First-principles data

When Y2FePtC in P4/mmm is calculated with r2SCAN + spin-orbit coupling, the m_orb(Pt) for M ∥ c is 0.049 Bohr magnetons.
We ran r2SCAN + spin-orbit coupling on V2Ti in P63/mmc and found that its μ_orb of Ti (spins ∥ a) is -0.005 Bohr magnetons.
When AgNi12Mn3 in P4/mmm is calculated with r2SCAN + spin-orbit coupling, the m_orb(Ag) for M ∥ c is 0.008 Bohr magnetons and the μ_orb of Ag (spins ∥ a) is 0.002 Bohr magnetons.
When Ni14MoTi in P4/mmm is calculated with r2SCAN + spin-orbit coupling, the m_orb(Ti) for M ∥ c is -0.003 Bohr magnetons, the m_orb(Mo) for M ∥ c is -0.002 Bohr magnetons, the μ_orb of Ti (spins ∥ a) is -0.002 Bohr magnetons and the μ_orb of Mo (spins ∥ a) is -0.003 Bohr magnetons.
We ran r2SCAN + spin-orbit coupling on IrFe in Pm-3m and found that its orbital magnetic moment of iron with spins along [1 0 −1] is 0.079 Bohr magnetons and its orbital magnetic moment of iron with spins along [101] is 0.079 Bohr magnetons.
When Sc2CoRh in P4/mmm is calculated with r2SCAN + spin-orbit coupling, the m_orb(Co) for M ∥ c is 0.038 Bohr magnetons, the m_orb(Rh) for M ∥ c is -0.002 Bohr magnetons, the μ_orb of Sc (spins ∥ a) is -0.004 Bohr magnetons and the μ_orb of Co (spins ∥ a) is 0.039 Bohr magnetons.
When MnFe3Co4 in P4/mmm is calculated with r2SCAN + spin-orbit coupling, the m_orb(Co) for M ∥ c is 0.056 Bohr magnetons and the μ_orb of Co (spins ∥ a) is 0.056 Bohr magnetons.
We ran r2SCAN + spin-orbit coupling on GaRuCo2C in P4/mmm and found that its m_orb(C) for M ∥ c is -0.003 Bohr magnetons, its μ_orb of Co (spins ∥ a) is 0.034 Bohr magnetons and its μ_orb of C (spins ∥ a) is 0.001 Bohr magnetons.